{"formula": "Ni₂MoO₆", "sg": "P1", "xc": "r2SCAN+U", "mean atomic volume [A^3/atom]": 11}
{"formula": "cryolite-type Na₃AlH₆", "case": "electrons", "xc": "HSE06 with spin–orbit coupling", "maximum power factor divided by relaxation time at room temperature [×10¹⁰ W/(m K² s)]": 2.7, "maximum power factor divided by relaxation time at 600 K [×10¹⁰ W/(m K² s)]": 9.1, "maximum power factor divided by relaxation time at 900 K [×10¹⁰ W/(m K² s)]": 23}
{"formula": "ZnS", "sg": "P6₃mc", "case": "+0.5% uniaxial strain along [1-100]", "xc": "Stillinger-Weber (force field)", "strain energy [meV per atom]": 0.092, "σ (uniaxial, tension positive) [GPa]": 0.296}
{"formula": "CaAg₂ZnF₈", "sg": "P1̄", "xc": "r2SCAN", "mean atomic volume [A^3/atom]": 14}
{"formula": "LiCu2Se2", "sg": "P-3m1", "xc": "r2SCAN", "ρλ product along the least favorable axis [×10⁻¹⁶ Ω m²]": 25.2}
{"formula": "Mg₃Ga₂", "sg": "R3̄c", "xc": "r2SCAN", "ωp [eV]": 6.71, "RMS Fermi velocity [×10⁵ m/s]": 10.2, "interconnect figure of merit ρλ [×10⁻¹⁶ Ω m²]": 11.8, "minimum unscreened plasma frequency [eV]": 5.29, "maximum plasma frequency [eV]": 8.89, "figure of merit ρλ along the optimal transport axis [×10⁻¹⁶ Ω m²]": 7.57}
{"formula": "Na₂SeS", "sg": "P6₃mc", "case": "+1.6% biaxial strain in the (10-10) plane, other dimensions held", "xc": "LDA", "calculated band gap [eV]": 0.6}
{"formula": "Mg₄IrBi", "sg": "C2/c", "xc": "r2SCAN", "mean atomic volume [A^3/atom]": 25}
{"formula": "Hf4IrAu", "sg": "P4/mmm", "case": "+2% uniaxial strain along [001]", "xc": "r2SCAN", "mean ε_trans [%]": -0.722}
{"formula": "NaPbMnO₄", "sg": "Imma", "xc": "r2SCAN+U shifted to the HSE06 gap", "n∞": 2.08, "high-frequency relative permittivity": 4.33, "n at 589 nm": 2.19, "birefringence Δn at long wavelengths": 0.205, "optical anisotropy Δn (589 nm)": 0.220, "direct optical absorption onset E_onset at 1 μm⁻¹ [eV]": 2.75}
{"formula": "B1 MgS", "case": "P incorporated on the S sublattice (P_S), in the growth that favours it most", "xc": "r2SCAN with HSE06 band edges", "E_f(q = +3, EF = E_VBM) [eV]": -0.67, "E_f(q = +2, EF = E_VBM) [eV]": 0.16, "E_f(q = +1, EF = E_VBM) [eV]": 0.76, "E_f(q = 0, EF = E_VBM) [eV]": 1.50, "E_f(q = -1, EF = E_VBM) [eV]": 2.87}
{"formula": "NpSnF₆", "sg": "Fm3̄m", "xc": "r2SCAN+U", "distance to the convex hull [meV per atom]": 133, "calculated density [g/cc]": 4.12}
{"formula": "KSmPdO₃", "sg": "C2/m", "case": "(100) slab, 6.3 Å film", "xc": "PBEsol+U+D3(BJ)-ATM", "magnetic moment per atom [μ_B/atom]": 0.8}
{"formula": "Y₂Rh₄AlGa₃", "sg": "Amm2", "xc": "r2SCAN", "remark": "without LO-TO splitting", "maximum zone-center phonon frequency (no LO-TO splitting) [cm⁻¹]": 362}
{"formula": "SrMgB₁₂", "sg": "P4/mmm", "xc": "r2SCAN", "m* of holes parallel to the (001) plane [mₑ]": 0.32, "effective mass of holes in the c direction [mₑ]": 0.31}
{"formula": "CsPmMo₂O₈", "sg": "P3̄m1", "xc": "r2SCAN", "distance between the nearest molybdenum and oxygen atoms [Å]": 1.72, "distance between the nearest promethium and oxygen atoms [Å]": 2.33, "distance between the nearest cesium and oxygen atoms [Å]": 3.26}